{"compound": "TaNbC2", "space_group": "No. 187", "method": "GGA-PBE", "unit cell volume [Å³]": 52.84, "number of atoms in the cell": 4}
{"compound": "Pd3Au2CuSn6", "space_group": "No. 164", "method": "revPBE", "volume of the unit cell (12 atoms) [Å³]": 264.6}
{"compound": "CaMg4Zn2", "space_group": "No. 166", "method": "r2SCAN meta-GGA", "conventional cell volume (hexagonal axes) [Å³]": 468.7, "number of formula units Z": 3}
{"compound": "NbS", "space_group": "No. 187", "method": "PET-MAD-S 1.6 (machine-learned potential)", "unit cell volume (2 atoms) [Å³]": 31.59}